First-principles data

We ran r2SCAN on CuInSeS (space group P-4) and found that its ΔH_f is -0.60 eV/atom.

We ran r2SCAN on Ca2Au3Al4Ge (space group P-4m2) and found that its Au–Al nearest-neighbor distance is 2.48 Å, its Al–Ge nearest-neighbor distance is 2.61 Å and its Ca–Al nearest-neighbor distance is 3.30 Å.

We ran PBE0 on OsCl4 (space group Cmmm) and found that its total magnetic moment per atom is 0.00 μB per atom.

We ran r2SCAN+rVV10 on C6H9AsO6 (space group R3c) and found that its second-order elastic constant C11 is 18.7 GPa, its second-order elastic constant C12 is 11.0 GPa, its second-order elastic constant C13 is 8.5 GPa, its second-order elastic constant C33 is 16.0 GPa, its second-order elastic constant C44 is 4.8 GPa and its second-order elastic constant C14 is -0.2 GPa.